When Ca2Ni4SnGe3 [P-4m2, tetragonal] is calculated with r²SCAN, the plasma frequency is 4.68 eV, the rms Fermi velocity is 5.38 ×10⁵ m/s, the resistivity times mean free path is 12.4 ×10⁻¹⁶ Ω m², the lowest plasma frequency is 3.30 eV, the highest plasma frequency is 5.23 eV and the resistivity times mean free path along best axis is 9.59 ×10⁻¹⁶ Ω m². When CrTiSe4 [P2/m, monoclinic] is calculated with r2SCAN+rVV10, the shear modulus is 22.2 GPa, the Young's modulus is 56.6 GPa, the Poisson ratio is 0.28, the density is 5.45 g/cm³, the hydrostatic bulk modulus is 37.6 GPa and the universal anisotropy index is 2.0. We ran r²SCAN on YCu5S4 [Immm, orthorhombic] and found that its mean Bader basin volume (Y) is 13.6 Å³, its mean Bader basin volume (Cu) is 13.2 Å³ and its mean Bader basin volume (S) is 21.1 Å³. When Ba4O3 [P-43m, cubic] (+2.4% biaxial strain parallel to (111)) is calculated with LDA (remark: doubtful: the gap is so narrow that the bands may be crossed or inverted), the theoretical band gap is 0.07 eV.